Calculated properties

Calculations on the (10-10) surface plane of hexagonal LaLiAs in P-6m2, No. 187 with r²SCAN yield a ΔE_ads of undissociated CH4 at the r²SCAN level of -0.12 eV.
Calculations on the (111) surface plane of B-Nb2O5 with r²SCAN yield a ΔE_ads of undissociated CH4 at the r²SCAN level of -0.15 eV.